CuAs2O4 in P4_2/mbc, no. 135 / DFT (r2SCAN) / αa (300 K): 29.0 ppm/°C / linear thermal expansion coefficient αb at 300 K: 29.0 ppm/°C / c-axis CTE at 300 K: -2.5 ppm/°C